With DFT-r2SCAN, we obtain for YScSi2O7 [C2] (temperature: 300 K) a frequency below which heat is carried (50%) of 78 cm-1 and a frequency below which heat is carried (90%) of 254 cm-1.
Calculations on Ag3TaTe4 [P-43m] (temperature: 600 K) with r²SCAN+rVV10 yield a frequency below which heat is carried (50%) of 16 cm-1 and a frequency below which heat is carried (90%) of 36 cm-1.
With DFT-r2SCAN, we obtain for BaAs2O6 [P6_3/mcm] (temperature: 600 K) a frequency below which heat is carried (50%) of 90 cm-1 and a frequency below which heat is carried (90%) of 346 cm-1.
With DFT-r2SCAN, we obtain for K2ZnSi2O6 [C2221] (at 300 K) a frequency below which heat is carried (50%) of 65 cm-1 and a frequency below which heat is carried (90%) of 432 cm-1.
Calculations on CaLa2S2F4 [I4/mmm] (temperature: 600 K) with DFT-r2SCAN yield a frequency below which heat is carried (50%) of 67 cm-1 and a frequency below which heat is carried (90%) of 193 cm-1.
With r²SCAN+U, we obtain for LuNiO3 [P2_1/c] (temperature: 300 K) a frequency below which heat is carried (50%) of 61 cm-1 and a frequency below which heat is carried (90%) of 226 cm-1.
With r²SCAN+rVV10, we obtain for In2Se3 [Imm2] (temperature: 300 K) a frequency below which heat is carried (50%) of 37 cm-1 and a frequency below which heat is carried (90%) of 78 cm-1.
With r²SCAN+rVV10, we obtain for AgMg2AlSe4 [I-42m] (at 300 K) a frequency below which heat is carried (50%) of 23 cm-1 and a frequency below which heat is carried (90%) of 100 cm-1.
Calculations on Rb2Mn3Se4 [Ibam] (at 300 K) with r²SCAN+rVV10 yield a frequency below which heat is carried (50%) of 40 cm-1 and a frequency below which heat is carried (90%) of 108 cm-1.
With r²SCAN+U, we obtain for Co2O3 [Pbca] (temperature: 300 K) a frequency below which heat is carried (50%) of 128 cm-1 and a frequency below which heat is carried (90%) of 236 cm-1.
Calculations on delta′-Ti2N (temperature: 600 K) with DFT-r2SCAN yield a frequency below which heat is carried (50%) of 113 cm-1 and a frequency below which heat is carried (90%) of 219 cm-1.
With r²SCAN+U, we obtain for FeGe(BO3)2 [P-1] (temperature: 600 K) a frequency below which heat is carried (50%) of 110 cm-1 and a frequency below which heat is carried (90%) of 297 cm-1.
Calculations on β-Ca3N2 (temperature: 300 K) with DFT-r2SCAN yield a frequency below which heat is carried (50%) of 80 cm-1 and a frequency below which heat is carried (90%) of 236 cm-1.
With r²SCAN+rVV10, we obtain for 4H-PbI2 (temperature: 300 K) a frequency below which heat is carried (50%) of 23 cm-1 and a frequency below which heat is carried (90%) of 86 cm-1.
With r²SCAN+U, we obtain for ilmenite NiTiO3 (temperature: 300 K) a frequency below which heat is carried (50%) of 80 cm-1 and a frequency below which heat is carried (90%) of 219 cm-1.
With r²SCAN+U, we obtain for Ba3CoSb2O9 [P-3m1] (temperature: 600 K) a frequency below which heat is carried (50%) of 59 cm-1 and a frequency below which heat is carried (90%) of 249 cm-1.
With DFT-r2SCAN, we obtain for BaC4O4 [I4/mcm] (at 600 K) a frequency below which heat is carried (50%) of 46 cm-1.
Calculations on Mg2MnNb2O8 [C2/c] (temperature: 300 K) with r²SCAN+U yield a frequency below which heat is carried (50%) of 72 cm-1 and a frequency below which heat is carried (90%) of 259 cm-1.
Calculations on ordered InSe0.75S0.25 [P6_3mc] (temperature: 300 K) with r²SCAN+rVV10 yield a frequency below which heat is carried (50%) of 43 cm-1 and a frequency below which heat is carried (90%) of 78 cm-1.
Calculations on CdSiAsP [I2_12_12_1] (temperature: 600 K) with DFT-r2SCAN yield a frequency below which heat is carried (50%) of 32 cm-1 and a frequency below which heat is carried (90%) of 79 cm-1.
With DFT-r2SCAN, we obtain for mullite-type PbAlO(BO3) (temperature: 600 K) a frequency below which heat is carried (50%) of 54 cm-1 and a frequency below which heat is carried (90%) of 372 cm-1.
With DFT-r2SCAN, we obtain for Mn2Os(CN)6 [P-31m] (at 300 K) a frequency below which heat is carried (50%) of 46 cm-1 and a frequency below which heat is carried (90%) of 120 cm-1.
With r²SCAN+rVV10, we obtain for WTeSe [P-3m1] (at 600 K) a frequency below which heat is carried (50%) of 61 cm-1 and a frequency below which heat is carried (90%) of 99 cm-1.
Calculations on CeSe2S [P2_1/m] (temperature: 300 K) with r²SCAN+rVV10 yield a frequency below which heat is carried (50%) of 40 cm-1 and a frequency below which heat is carried (90%) of 112 cm-1.
Calculations on Sr3AlN3 [P6_3/m] (temperature: 300 K) with DFT-r2SCAN yield a frequency below which heat is carried (50%) of 51 cm-1 and a frequency below which heat is carried (90%) of 121 cm-1.
Calculations on NiCoP4O12 [C2/c] (temperature: 300 K) with r²SCAN+U yield a frequency below which heat is carried (50%) of 59 cm-1 and a frequency below which heat is carried (90%) of 215 cm-1.
With DFT-r2SCAN, we obtain for AgGa5Se8 [C2] (at 300 K) a frequency below which heat is carried (50%) of 27 cm-1 and a frequency below which heat is carried (90%) of 71 cm-1.